First-principles data

Compound & Space group & System & Method & Remark & Result \\
\hline
intermetallic PrNiGa$_2$ & Cmmm, orthorhombic & - & r2SCAN & - & electron-phonon coupling strength 0.64; partial λ of the lowest three phonon branches relative to λ$_{tot}$ 37 %; superconducting transition temperature neglecting 4f magnetic moments 2.4 K; superconducting transition temperature from an anisotropic calculation without 4f moments 3.1 K; critical temperature T$_c$ from McMillan's formula with 4f magnetism ignored 2.7 K; critical temperature T$_c$ from the Allen–Dynes formula with the 4f electrons treated as nonmagnetic 2.8 K \\
Y3PtAl3Ge2 & P-62m & - & r2SCAN & - & B$_0$ 98 GPa \\
GaIn$_3$SSe$_3$ & R3m, rhombohedral & at 2 GPa & rVV10 & - & lowest q = 0 optical phonon frequency ν$_{opt}$ (minus sign if imaginary) 25.15 1/cm \\
CrMn2SbN & P4/mmm & 121Sb Mössbauer spectrum & r2SCAN & - & Sb isomer shift relative to InSb 1.08 mm/s; electric quadrupole interaction parameter eQV_zz for antimony 0.87 mm/s; electric field gradient V$_{zz}$ at Sb -1.98 ×10²¹ V/m²; EFG asymmetry (Sb) 0.00 \\
Y4Pt3Ag & Pm & - & r2SCAN & - & number of electrons in occupied 4d states per Y atom 2.0; mean energy of the filled yttrium 4d states measured from the Fermi level -2.49 eV; number of electrons in occupied 5d states per Pt atom 9.0; mean energy of the filled platinum 5d states measured from the Fermi level -3.41 eV; number of electrons in occupied 4d states per Ag atom 9.7; mean energy of the filled silver 4d states measured from the Fermi level -5.64 eV \\
potassium yttrium oxide KYO$_2$ & R$\bar{3}$m, rhombohedral & - & r2SCAN & - & Y–O nearest-neighbor distance 2.31 Å; K–O nearest-neighbor distance 2.79 Å \\
intermetallic La$_2$AuIn & P4/mmm, tetragonal & - & r2SCAN & - & average QTAIM charge of La 1.34 e; average QTAIM charge of Au -1.50 e; average QTAIM charge of In -1.18 e \\
barium zinc tantalum oxide Ba$_2$ZnTaO$_6$ & Fm$\bar{3}$m, cubic & - & r2SCAN & - & B$_0$ 126 GPa \\
Fm-3m TiN(100) on P21/c NdCuS2(110) & - & - & r2SCAN+rVV10 & this method failed a lab check: work of separation & work of separation 0.660 J m-2 \\
sodium fluoride NaF$_3$ & R$\bar{3}$m, rhombohedral & (10$\bar{1}$4) slab & r2SCAN & - & γ$_{surf}$ 0.21 J m-2 \\
cubic silicon diarsenide & - & (1 0 0) slab, outermost layer As, subsurface Si & r2SCAN & - & E$_{vac}$ − E$_F$ 4.82 eV \\
niobium rhodium silicide Nb$_2$RhSi$_2$ & P4/mbm, tetragonal & - & r2SCAN & - & cell volume per atom 14.9 Å^3/atom \\